Calculated properties

Crystal	Symmetry	Theory	Result
Sc2Zn2In	Cmmm	r2SCAN	interband ε_2 at 0.5 eV 60; interband ε_2 at 0.75 eV 26; interband ε_2 at 1 eV 16; interband ε_2 at 1.25 eV 16; interband ε_2 at 1.5 eV 16; interband ε_2 at 2 eV 14
Bi2 La1 O6	P-31m, No. 162	r2SCAN	interband ε_2 at 3 eV 1.6; interband ε_2 at 5 eV 1.9
Ir2 N1 W3	P4_132, No. 213	r2SCAN	interband ε_2 at 0.5 eV 100; interband ε_2 at 0.75 eV 55; interband ε_2 at 1 eV 51; interband ε_2 at 1.25 eV 50; interband ε_2 at 1.5 eV 38; interband ε_2 at 2 eV 37
Co1 In1 Ti1	Cmcm, No. 63	r2SCAN	interband ε_2 at 0.5 eV 62; interband ε_2 at 0.75 eV 46; interband ε_2 at 1 eV 33; interband ε_2 at 1.25 eV 27; interband ε_2 at 1.5 eV 24; interband ε_2 at 2 eV 32
In6Ga5Sn	C2/m	r2SCAN	interband ε_2 at 0.5 eV 163; interband ε_2 at 0.75 eV 80; interband ε_2 at 1 eV 56; interband ε_2 at 1.25 eV 49; interband ε_2 at 1.5 eV 42; interband ε_2 at 2 eV 25
Al3 Cu1 Sc2	P6_3/mmc, No. 194	r2SCAN	interband ε_2 at 3 eV 12; interband ε_2 at 5 eV 11
hexagonal close-packed Pt	-	r2SCAN	interband ε_2 at 3 eV 13; interband ε_2 at 5 eV 5.1
Ca1 Ga3 Ru2	P6/mmm, No. 191	r2SCAN	interband ε_2 at 0.5 eV 60; interband ε_2 at 0.75 eV 29; interband ε_2 at 1 eV 29; interband ε_2 at 1.25 eV 18; interband ε_2 at 1.5 eV 12; interband ε_2 at 2 eV 11
Ca1 La2 Rh1	R-3m, No. 166	r2SCAN	interband ε_2 at 3 eV 9.6; interband ε_2 at 5 eV 5.2
La6 P2 S1 Te3	C2/m, No. 12	r2SCAN+rVV10	interband ε_2 at 0.5 eV 41; interband ε_2 at 0.75 eV 12; interband ε_2 at 1 eV 17; interband ε_2 at 1.25 eV 6.6; interband ε_2 at 1.5 eV 3.1; interband ε_2 at 2 eV 1.8
Cu4 Mg1 Mn1	F-43m, No. 216	r2SCAN	interband ε_2 at 3 eV 8.1; interband ε_2 at 5 eV 5.0
As2 P3 Sb1 Y6	C2/m, No. 12	r2SCAN	interband ε_2 at 3 eV 8.6; interband ε_2 at 5 eV 8.8
Ca1 Si1	Cmcm, No. 63	r2SCAN	interband ε_2 at 3 eV 14; interband ε_2 at 5 eV 7.9
Bi1 C4 Ti8	C2/m, No. 12	r2SCAN	interband ε_2 at 3 eV 15; interband ε_2 at 5 eV 10
Pd2 Sn1 Sr1	R-3m, No. 166	r2SCAN	interband ε_2 at 0.5 eV 4.1; interband ε_2 at 0.75 eV 3.2; interband ε_2 at 1 eV 2.5; interband ε_2 at 1.25 eV 2.7; interband ε_2 at 1.5 eV 12; interband ε_2 at 2 eV 5.6
Al1 Cu1 Ti2	P4/mmm, No. 123	r2SCAN	interband ε_2 at 0.5 eV 60; interband ε_2 at 0.75 eV 37; interband ε_2 at 1 eV 26; interband ε_2 at 1.25 eV 20; interband ε_2 at 1.5 eV 17; interband ε_2 at 2 eV 15
Ag1 Ge1 Se1 Te1	P4mm, No. 99	r2SCAN+rVV10	interband ε_2 at 3 eV 8.4; interband ε_2 at 5 eV 10
Mn1 Pt5 Sb1	P4/mmm, No. 123	r2SCAN	interband ε_2 at 0.5 eV 44; interband ε_2 at 0.75 eV 42; interband ε_2 at 1 eV 35; interband ε_2 at 1.25 eV 40; interband ε_2 at 1.5 eV 42; interband ε_2 at 2 eV 33
Ca3 Ga1 Zn1	Cmcm, No. 63	r2SCAN	interband ε_2 at 3 eV 6.1; interband ε_2 at 5 eV 4.3
CaCu3Se3	R-3	r2SCAN	interband ε_2 at 3 eV 1.0; interband ε_2 at 5 eV 5.8
CaZn2Al5	Immm	r2SCAN	interband ε_2 at 3 eV 19; interband ε_2 at 5 eV 3.2
Co3 La2	Cmce, No. 64	r2SCAN	interband ε_2 at 3 eV 17; interband ε_2 at 5 eV 6.5
Au2 Pt1 Zn3	C2/c, No. 15	r2SCAN	interband ε_2 at 0.5 eV 56; interband ε_2 at 0.75 eV 26; interband ε_2 at 1 eV 21; interband ε_2 at 1.25 eV 16; interband ε_2 at 1.5 eV 11; interband ε_2 at 2 eV 18
La2YCu6	P6/mmm	r2SCAN	interband ε_2 at 0.5 eV 63; interband ε_2 at 0.75 eV 54; interband ε_2 at 1 eV 45; interband ε_2 at 1.25 eV 42; interband ε_2 at 1.5 eV 22; interband ε_2 at 2 eV 6.5